Calculated properties

- Ca$_{6}$Au$_{5}$P (space group Immm): DFT-r2SCAN width of the hyperbolic frequency range 0.00 eV, mean imaginary dielectric constant ε₂ due to interband transitions at wavelengths of 800 to 2500 nm 26
- MgZr$_{2}$Ni (space group P4mm): DFT-r2SCAN width of the hyperbolic frequency range 0.00 eV, mean imaginary dielectric constant ε₂ due to interband transitions at wavelengths of 800 to 2500 nm 43